DFT results

compound & symmetry & method & remark & magnetic moment [μB per formula unit] \\
\hline
Fe6 Ga6 Mn1 & Immm, #71 & r²SCAN & - & 17.01 \\
Ir1 Mn1 Ni1 Sn1 & Pmmm, #47 & MS-B86bl & another spin order may be lower & 4.34 \\
Al2 Hf1 O5 & Cmcm, #63 & HSE06 & - & 0.00 \\
In2TeSe & R3m & r2SCAN+rVV10 & - & 0.00 \\
Cd1 Co1 O3 & P4/mmm, #123 & WC & another spin order may be lower & 2.33 \\
Cr2Te3 & R-3 & r2SCAN+rVV10 & - & 0.14 \\
Bi2 Mg1 Mn2 & P$\bar{3}$m1, #164 & r²SCAN & - & 0.00 \\
Rb3CrH6 & Fm-3m & HSE06 & other calculations of this phase find no net moment & 3.0 \\